Computed values

CuIn2WO4 [P4/nmm]
functional: DFT-r2SCAN
net moment: 0.00 μB/formula unit

tetragonal InCu<sub>2</sub>La<sub>2</sub> [P4/mbm]
functional: DFT-r2SCAN
net moment: 0.00 μB/formula unit

hexagonal Mn<sub>2</sub>Hf [P6<sub>3</sub>/mmc]
functional: OFR2
remark: doubtful; other calculations of this phase find no net moment
net moment: 1.36 μB/formula unit

tetragonal Pd<sub>3</sub>Co [I4/mmm]
functional: mBEEF
net moment: 2.99 μB/formula unit

tetragonal PrLiSiO<sub>4</sub> [I-4]
functional: DFT-r2SCAN
remark: 4f moments left out
net moment: 0.00 μB/formula unit

Ca3Be2Si2B12 [I4/mmm]
functional: DFT-r2SCAN
net moment: 0.00 μB/formula unit

trigonal K<sub>3</sub>LuB<sub>2</sub>O<sub>6</sub> [P-3m1]
functional: DFT-r2SCAN
net moment: 0.00 μB/formula unit

tetragonal FeNb<sub>3</sub> [P4/mmm]
functional: AM05
net moment: 0.49 μB/formula unit

HgTiO3 [R3c]
functional: r2SCANh
net moment: 0.00 μB/formula unit

orthorhombic VHf<sub>3</sub>CN<sub>3</sub> [Pmmm]
functional: DFT-PBEsol
remark: doubtful; another spin order may be lower
net moment: 1.50 μB/formula unit

tetragonal MnK<sub>2</sub>Se<sub>2</sub>O<sub>7</sub> [P-42<sub>1</sub>m]
functional: PBE+U
net moment: 0.00 μB/formula unit

NaFeF4 [P-1]
functional: r2SCAN+U
net moment: 1.67 μB/formula unit

tetragonal AgPN<sub>2</sub> [I-42d]
functional: DFT-HSE06
net moment: 0.00 μB/formula unit

monoclinic Co<sub>2</sub>SrO<sub>4</sub> [P2<sub>1</sub>/m]
functional: r2SCAN+U
net moment: 0.00 μB/formula unit

triclinic MoW<sub>3</sub>Sn<sub>4</sub>Ti<sub>6</sub>O<sub>32</sub> [P1]
functional: DFT-r2SCAN
net moment: 0.00 μB/formula unit

rhombohedral Mg<sub>7</sub>TeI<sub>12</sub> [R-3]
functional: r2SCAN+rVV10
net moment: 0.00 μB/formula unit

Hf2MoSnTe6S2 [P2/m]
functional: rev-vdW-DF2
remark: another spin order may be lower
net moment: 1.59 μB/formula unit

rhombohedral Sn<sub>3</sub>Ge<sub>5</sub>O<sub>12</sub> [R3]
functional: DFT-r2SCAN
net moment: 0.00 μB/formula unit

Ga2SnTe3 [R3m]
functional: r2SCAN+rVV10
net moment: 0.00 μB/formula unit

PrMnSi [P4/nmm]
functional: DFT-HSE06
remark: other calculations of this phase find no net moment
net moment: 4.44 μB/formula unit

monoclinic VScSbO<sub>6</sub> [C2/c]
functional: r2SCAN+U
net moment: 1.00 μB/formula unit

trigonal Mo<sub>2</sub>TiC<sub>2</sub> [P-3m1]
functional: DFT-PBEsol
net moment: 0.00 μB/formula unit

hexagonal Zn<sub>2</sub>Sr [P6<sub>3</sub>/mmc]
functional: DFT-r2SCAN
net moment: 0.00 μB/formula unit

monoclinic LuYO<sub>4</sub> [Cm]
functional: DFT-r2SCAN
net moment: 0.00 μB/formula unit

CsNaCoBr4 [P21/m]
functional: r2SCAN+U+rVV10
net moment: 0.00 μB/formula unit

Hf5Si3 [I4/mcm]
functional: DFT-r2SCAN
net moment: 0.00 μB/formula unit

hexagonal GaTi<sub>4</sub>SbN<sub>2</sub> [P-6m2]
functional: DFT-r2SCAN
net moment: 0.46 μB/formula unit

trigonal KNiAu<sub>3</sub>C<sub>6</sub>N<sub>6</sub> [P312]
functional: DFT-r2SCAN
remark: the magnetic order is undecided
net moment: 2.00 μB/formula unit

La2FeGe6 [Amm2]
functional: DFT-r2SCAN
net moment: 0.00 μB/formula unit

rhombohedral BeTe [R3m]
functional: DFT-r2SCAN
net moment: 0.00 μB/formula unit

massicot (PbO)
functional: vdW-DF3-opt2
net moment: 0.00 μB/formula unit

LiTiO2 [I41/amd]
functional: DFT-r2SCAN
net moment: 0.00 μB/formula unit